Calculated properties

Task: estimate the r²SCAN+U result for FeF3 (P42/mnm).
Answer: ρ 3.66 g cm⁻³ and energy relative to competing phases 40 meV per atom
Experimentally, FeF3 (D0_12, R-3c) has a density of 3.52 g/cm³.

Q: What does GLLB-SC give for ScGeBi3Te7 (P3m1)?
A: The orientationally averaged effective hole mass (harmonic average) is 0.321 m_e.